First-principles data

tetragonal Cu₂MnGeS₄ (I4̄2m, tetragonal), 600 K by r²SCAN -> κ_L ∥ a (within one 100 nm grain) 2.0 W/(m K), phonon thermal conductivity in the b direction inside one 100 nm grain 2.0 W/(m K), c-axis κ_ph within one 100 nm crystallite 1.7 W/(m K)
orthorhombic AgRhSnS₄ (Imma, orthorhombic), 600 K by r²SCAN -> κ_L ∥ a (within one 100 nm grain) 1.6 W/(m K), phonon thermal conductivity in the b direction inside one 100 nm grain 1.6 W/(m K), c-axis κ_ph within one 100 nm crystallite 1.4 W/(m K)
calcium-ferrite-type CaCr₂O₄, 300 K by r²SCAN+U -> κ_L ∥ a (within one 100 nm grain) 8.4 W/(m K), phonon thermal conductivity in the b direction inside one 100 nm grain 20 W/(m K), c-axis κ_ph within one 100 nm crystallite 8.9 W/(m K)
Ca2BiSbO6 (R3), at 600 K by r²SCAN -> κ_L ∥ a (within one 100 nm grain) 1.8 W/(m K), phonon thermal conductivity in the b direction inside one 100 nm grain 1.8 W/(m K), c-axis κ_ph within one 100 nm crystallite 1.5 W/(m K)